First-principles data

formula  symmetry  theory  result  observed
monoclinic manganese gallium sulfide  -  r2SCAN  rigidity modulus 27.4 GPa; tensile modulus 68.5 GPa; Poisson ratio (ν) 0.25; calculated density 3.65 g/cm3; bulk modulus 43.3 GPa; A_U 0.82  density = 3.6 g/cm³ (α, X-ray density)
ScHf2Pd3  Imma  r2SCAN  L* (CIELAB colour) 73; a* (CIELAB colour) 5; b* (CIELAB color) 21; chroma C* 22  -